r²SCAN run on LaYTa2O8 (P2), (001) biaxial strain, ε = +1.2% finished: lowest zone-center optical phonon frequency (negative if imaginary) = 91.46 cm-1, mean clamped-ion dielectric constant = 4.307, long-wavelength refractive index n∞ averaged over polarisation directions = 2.075
r²SCAN run on LaMg2Sn2 (I4/mmm) finished: single-crystal elastic constant C11 = 90.0 GPa, single-crystal elastic constant C12 = 34.9 GPa, single-crystal elastic constant C13 = 37.3 GPa, single-crystal elastic constant C33 = 82.8 GPa, single-crystal elastic constant C44 = 16.4 GPa, single-crystal elastic constant C66 = 33.1 GPa